Computed values

With r²SCAN, we obtain for the (20-21) surface of Yb4Mg3H14 (P-62m) (ending in H (out of 5 H) over H) a vacuum work function of 2.70 eV.